| Crystal | Space group | Method | Absolute value of the piezoelectric charge constant d33 along the c axis [pC/N] |
|---|---|---|---|
| BaGeSi3O9 | P-6c2, hexagonal | r²SCAN, for one domain at 0 K | 0.0 |
| LiHoMgWN4 | I-4, tetragonal | r²SCAN, for one domain at 0 K | 0.0 |